Computed values

[r2SCAN meta-GGA] IrNiTaZn in I-4m2: ħω_p (intraband, unscreened) = 1.76 eV, lowest plasmon frequency = 16.87 eV, total solar absorptance of an opaque surface = 44 %, luminous transmittance T_lum for a 10 nm thin film = 14 %, width of the hyperbolic region = 0.00 eV, average interband ε₂ between 800 and 2500 nm = 37
[r2SCAN meta-GGA] Ni13Tm6Zn3 in R-3m: E_form = -0.3 eV atom⁻¹
[r2SCAN+U shifted to the HSE06 gap] Al2Ca2MnO13Si3 in P2_1/m: long-wavelength refractive index = 1.81, ε_inf = 3.29, RI at 589 nm = 1.86, double refraction at long wavelengths = 0.043, optical birefringence at 589 nm = 0.067, photon energy hν at the 1 per micron onset of direct absorption = 1.50 eV
[r2SCAN meta-GGA] BiNi2Zr2 in P4/mbm: plasma energy ħω_p = 3.15 eV, rms Fermi velocity ⟨v_F²⟩^(1/2) = 4.17 ×10⁵ m/s, resistivity–mean free path product (ρλ) = 22.5 ×10⁻¹⁶ Ω m², minimum plasma frequency = 2.41 eV, maximum plasma frequency = 4.25 eV, ρ × λ (best axis) = 13.0 ×10⁻¹⁶ Ω m²